Computed values

With LDA, we obtain for RuMnHf$_2$ (Fm-3m) a unit cell volume of 247.1 Å³, a number of atoms in the cell of 16 and a volume per atom of 15.44 Å³.
Calculations on PtIrSc$_2$ (P4/mmm) with r2SCAN yield a unit cell volume of 68.52 Å³ and a number of formula units Z of 1.
Calculations on Sc5GeSe5 (C2/m) with r2SCAN yield a unit cell volume (Z = 2) of 486.0 Å³.
With LDA, we obtain for BiCa$_2$ (I4/mmm) a unit cell volume of 368.8 Å³ and a number of atoms in the cell of 12.
With PET-OMAD-S (machine-learned potential), we obtain for AgMg (R-3m) a unit cell volume (hexagonal axes) of 105.9 Å³ and a number of formula units Z of 3.
With r2SCAN, we obtain for AgLiAl$_2$O$_4$ (P-6m2) a unit cell volume of 82.85 Å³, a number of atoms in the cell of 8 and a volume per atom of 10.36 Å³.
Calculations on AlCd$_4$ (Immm) with SevenNet-l3i5 (machine-learned potential) (remark: doubtful: it relaxed to a cell whose proportions differ from the given one's by over 8%) yield a unit cell volume of 219.5 Å³ and a number of formula units Z of 2.
Calculations on LaYCoCu (Amm2) with r2SCAN yield a unit cell volume (8 atoms) of 180.7 Å³.